{"formula": "PrRh2Ge2", "sg": "I4/mmm", "xc": "r2SCAN meta-GGA", "isochoric molar heat capacity at 50 K [J/(mol K)]": 36.5, "isochoric molar heat capacity at 100 K [J/(mol K)]": 81.0, "isochoric molar heat capacity at 200 K [J/(mol K)]": 110.5, "isochoric molar heat capacity at 298 K [J/(mol K)]": 118.0, "isochoric molar heat capacity at 600 K [J/(mol K)]": 123.0, "isochoric molar heat capacity at 1000 K [J/(mol K)]": 124.0}
{"formula": "MgFe2O5", "sg": "Cmcm", "xc": "r2SCAN+U", "isochoric molar heat capacity at 50 K [J/(mol K)]": 12.8, "isochoric molar heat capacity at 100 K [J/(mol K)]": 50.4, "isochoric molar heat capacity at 200 K [J/(mol K)]": 116.0, "isochoric molar heat capacity at 298 K [J/(mol K)]": 150.4, "isochoric molar heat capacity at 600 K [J/(mol K)]": 184.8, "isochoric molar heat capacity at 1000 K [J/(mol K)]": 193.6}
{"formula": "Ba2HoTaO6", "sg": "I4/m", "xc": "r2SCAN meta-GGA", "isochoric molar heat capacity at 50 K [J/(mol K)]": 57, "isochoric molar heat capacity at 100 K [J/(mol K)]": 118, "isochoric molar heat capacity at 200 K [J/(mol K)]": 179, "isochoric molar heat capacity at 298 K [J/(mol K)]": 208, "isochoric molar heat capacity at 600 K [J/(mol K)]": 237, "isochoric molar heat capacity at 1000 K [J/(mol K)]": 245}
{"formula": "Nd3Si2S8I", "sg": "C2/c", "xc": "r2SCAN meta-GGA", "isochoric molar heat capacity at 50 K [J/(mol K)]": 92, "isochoric molar heat capacity at 100 K [J/(mol K)]": 186, "isochoric molar heat capacity at 200 K [J/(mol K)]": 273, "isochoric molar heat capacity at 298 K [J/(mol K)]": 308, "isochoric molar heat capacity at 600 K [J/(mol K)]": 337, "isochoric molar heat capacity at 1000 K [J/(mol K)]": 344}
{"formula": "C8H10BrNO", "sg": "P-1, triclinic", "xc": "r2SCAN+rVV10", "isochoric molar heat capacity at 50 K [J/(mol K)]": 48, "isochoric molar heat capacity at 100 K [J/(mol K)]": 88, "isochoric molar heat capacity at 200 K [J/(mol K)]": 143, "isochoric molar heat capacity at 298 K [J/(mol K)]": 191, "isochoric molar heat capacity at 600 K [J/(mol K)]": 313, "isochoric molar heat capacity at 1000 K [J/(mol K)]": 399}
{"formula": "Pd5AgP", "sg": "P4/mmm", "xc": "r2SCAN meta-GGA", "isochoric molar heat capacity at 50 K [J/(mol K)]": 57.4, "isochoric molar heat capacity at 100 K [J/(mol K)]": 118.3, "isochoric molar heat capacity at 200 K [J/(mol K)]": 156.1, "isochoric molar heat capacity at 298 K [J/(mol K)]": 165.2, "isochoric molar heat capacity at 600 K [J/(mol K)]": 172.2, "isochoric molar heat capacity at 1000 K [J/(mol K)]": 173.6}
{"formula": "F5SbSn", "sg": "Pbcm, orthorhombic", "xc": "r2SCAN+rVV10", "isochoric molar heat capacity at 50 K [J/(mol K)]": 49.0, "isochoric molar heat capacity at 100 K [J/(mol K)]": 95.2, "isochoric molar heat capacity at 200 K [J/(mol K)]": 139.3, "isochoric molar heat capacity at 298 K [J/(mol K)]": 156.1, "isochoric molar heat capacity at 600 K [J/(mol K)]": 169.4, "isochoric molar heat capacity at 1000 K [J/(mol K)]": 172.9}
{"formula": "BaLi2O4Si", "sg": "P6_3cm, hexagonal", "xc": "r2SCAN meta-GGA", "isochoric molar heat capacity at 50 K [J/(mol K)]": 24.8, "isochoric molar heat capacity at 100 K [J/(mol K)]": 56.8, "isochoric molar heat capacity at 200 K [J/(mol K)]": 108.8, "isochoric molar heat capacity at 298 K [J/(mol K)]": 140.8, "isochoric molar heat capacity at 600 K [J/(mol K)]": 179.2, "isochoric molar heat capacity at 1000 K [J/(mol K)]": 191.2}
{"formula": "chalcopyrite CdSb2Si", "xc": "r2SCAN+rVV10", "isochoric molar heat capacity at 50 K [J/(mol K)]": 39.6, "isochoric molar heat capacity at 100 K [J/(mol K)]": 65.6, "isochoric molar heat capacity at 200 K [J/(mol K)]": 86.4, "isochoric molar heat capacity at 298 K [J/(mol K)]": 93.2, "isochoric molar heat capacity at 600 K [J/(mol K)]": 98.0, "isochoric molar heat capacity at 1000 K [J/(mol K)]": 99.2}
{"formula": "MgNiTb", "sg": "Cmcm, orthorhombic", "xc": "r2SCAN meta-GGA", "isochoric molar heat capacity at 50 K [J/(mol K)]": 27.9, "isochoric molar heat capacity at 100 K [J/(mol K)]": 54.0, "isochoric molar heat capacity at 200 K [J/(mol K)]": 68.4, "isochoric molar heat capacity at 298 K [J/(mol K)]": 71.7, "isochoric molar heat capacity at 600 K [J/(mol K)]": 74.1, "isochoric molar heat capacity at 1000 K [J/(mol K)]": 74.7}
{"formula": "Sr2LaIrO6", "sg": "R-3", "xc": "r2SCAN meta-GGA", "isochoric molar heat capacity at 50 K [J/(mol K)]": 51, "isochoric molar heat capacity at 100 K [J/(mol K)]": 109, "isochoric molar heat capacity at 200 K [J/(mol K)]": 178, "isochoric molar heat capacity at 298 K [J/(mol K)]": 209, "isochoric molar heat capacity at 600 K [J/(mol K)]": 238, "isochoric molar heat capacity at 1000 K [J/(mol K)]": 245}
{"formula": "CaBr2·6H2O", "sg": "P321", "xc": "r2SCAN+rVV10", "isochoric molar heat capacity at 50 K [J/(mol K)]": 67, "isochoric molar heat capacity at 100 K [J/(mol K)]": 145, "isochoric molar heat capacity at 200 K [J/(mol K)]": 246, "isochoric molar heat capacity at 298 K [J/(mol K)]": 298, "isochoric molar heat capacity at 600 K [J/(mol K)]": 368, "isochoric molar heat capacity at 1000 K [J/(mol K)]": 414}
{"formula": "Ca3MgMnO6", "sg": "R-3c, rhombohedral", "xc": "r2SCAN+U", "isochoric molar heat capacity at 50 K [J/(mol K)]": 16, "isochoric molar heat capacity at 100 K [J/(mol K)]": 76, "isochoric molar heat capacity at 200 K [J/(mol K)]": 168, "isochoric molar heat capacity at 298 K [J/(mol K)]": 214, "isochoric molar heat capacity at 600 K [J/(mol K)]": 256, "isochoric molar heat capacity at 1000 K [J/(mol K)]": 267}
{"formula": "F2I2O6Sn", "sg": "P2_1, monoclinic", "xc": "r2SCAN+rVV10", "isochoric molar heat capacity at 50 K [J/(mol K)]": 43, "isochoric molar heat capacity at 100 K [J/(mol K)]": 102, "isochoric molar heat capacity at 200 K [J/(mol K)]": 175, "isochoric molar heat capacity at 298 K [J/(mol K)]": 212, "isochoric molar heat capacity at 600 K [J/(mol K)]": 254, "isochoric molar heat capacity at 1000 K [J/(mol K)]": 266}
{"formula": "IrPTe", "sg": "Pbca, orthorhombic", "xc": "r2SCAN meta-GGA", "isochoric molar heat capacity at 50 K [J/(mol K)]": 14.7, "isochoric molar heat capacity at 100 K [J/(mol K)]": 38.1, "isochoric molar heat capacity at 200 K [J/(mol K)]": 59.7, "isochoric molar heat capacity at 298 K [J/(mol K)]": 67.2, "isochoric molar heat capacity at 600 K [J/(mol K)]": 72.6, "isochoric molar heat capacity at 1000 K [J/(mol K)]": 74.1}
{"formula": "ZnC6H2O4N2·2H2O", "sg": "P-1, triclinic", "xc": "r2SCAN+rVV10", "isochoric molar heat capacity at 50 K [J/(mol K)]": 42, "isochoric molar heat capacity at 100 K [J/(mol K)]": 101, "isochoric molar heat capacity at 200 K [J/(mol K)]": 181, "isochoric molar heat capacity at 298 K [J/(mol K)]": 239, "isochoric molar heat capacity at 600 K [J/(mol K)]": 359, "isochoric molar heat capacity at 1000 K [J/(mol K)]": 430}
{"formula": "Cu2O3Zn", "sg": "Pmmn, orthorhombic", "xc": "r2SCAN meta-GGA", "isochoric molar heat capacity at 50 K [J/(mol K)]": 22.2, "isochoric molar heat capacity at 100 K [J/(mol K)]": 55.8, "isochoric molar heat capacity at 200 K [J/(mol K)]": 100.8, "isochoric molar heat capacity at 298 K [J/(mol K)]": 122.4, "isochoric molar heat capacity at 600 K [J/(mol K)]": 141.6, "isochoric molar heat capacity at 1000 K [J/(mol K)]": 147.0}
{"formula": "Ca3LaP3", "sg": "P2_13, cubic", "xc": "r2SCAN meta-GGA", "isochoric molar heat capacity at 50 K [J/(mol K)]": 41.3, "isochoric molar heat capacity at 100 K [J/(mol K)]": 103.6, "isochoric molar heat capacity at 200 K [J/(mol K)]": 149.8, "isochoric molar heat capacity at 298 K [J/(mol K)]": 162.4, "isochoric molar heat capacity at 600 K [J/(mol K)]": 171.5, "isochoric molar heat capacity at 1000 K [J/(mol K)]": 173.6}
{"formula": "Sr4AlRuO8", "sg": "Cmmm", "xc": "r2SCAN meta-GGA", "isochoric molar heat capacity at 50 K [J/(mol K)]": 43, "isochoric molar heat capacity at 100 K [J/(mol K)]": 126, "isochoric molar heat capacity at 200 K [J/(mol K)]": 231, "isochoric molar heat capacity at 298 K [J/(mol K)]": 281, "isochoric molar heat capacity at 600 K [J/(mol K)]": 329, "isochoric molar heat capacity at 1000 K [J/(mol K)]": 342}
{"formula": "CaO6Ru2", "sg": "Pnma, orthorhombic", "xc": "r2SCAN meta-GGA", "isochoric molar heat capacity at 50 K [J/(mol K)]": 15.3, "isochoric molar heat capacity at 100 K [J/(mol K)]": 59.4, "isochoric molar heat capacity at 200 K [J/(mol K)]": 132.3, "isochoric molar heat capacity at 298 K [J/(mol K)]": 171.0, "isochoric molar heat capacity at 600 K [J/(mol K)]": 207.9, "isochoric molar heat capacity at 1000 K [J/(mol K)]": 217.8}
{"formula": "Cu2O3Sr", "sg": "Cmmm, orthorhombic", "xc": "r2SCAN meta-GGA", "isochoric molar heat capacity at 50 K [J/(mol K)]": 22.8, "isochoric molar heat capacity at 100 K [J/(mol K)]": 61.2, "isochoric molar heat capacity at 200 K [J/(mol K)]": 105.0, "isochoric molar heat capacity at 298 K [J/(mol K)]": 124.2, "isochoric molar heat capacity at 600 K [J/(mol K)]": 142.2, "isochoric molar heat capacity at 1000 K [J/(mol K)]": 147.0}
{"formula": "PdH2S4O14", "sg": "P21/c", "xc": "r2SCAN+rVV10", "isochoric molar heat capacity at 50 K [J/(mol K)]": 67, "isochoric molar heat capacity at 100 K [J/(mol K)]": 139, "isochoric molar heat capacity at 200 K [J/(mol K)]": 239, "isochoric molar heat capacity at 298 K [J/(mol K)]": 309, "isochoric molar heat capacity at 600 K [J/(mol K)]": 422, "isochoric molar heat capacity at 1000 K [J/(mol K)]": 475}
{"formula": "C2N2PbS2", "sg": "C2/c, monoclinic", "xc": "r2SCAN+rVV10", "isochoric molar heat capacity at 50 K [J/(mol K)]": 49.7, "isochoric molar heat capacity at 100 K [J/(mol K)]": 84.7, "isochoric molar heat capacity at 200 K [J/(mol K)]": 115.5, "isochoric molar heat capacity at 298 K [J/(mol K)]": 131.6, "isochoric molar heat capacity at 600 K [J/(mol K)]": 151.9, "isochoric molar heat capacity at 1000 K [J/(mol K)]": 163.1}
{"formula": "B2CaH14N2", "sg": "Pbcn, orthorhombic", "xc": "r2SCAN+rVV10", "isochoric molar heat capacity at 50 K [J/(mol K)]": 36, "isochoric molar heat capacity at 100 K [J/(mol K)]": 95, "isochoric molar heat capacity at 200 K [J/(mol K)]": 165, "isochoric molar heat capacity at 298 K [J/(mol K)]": 203, "isochoric molar heat capacity at 600 K [J/(mol K)]": 287, "isochoric molar heat capacity at 1000 K [J/(mol K)]": 355}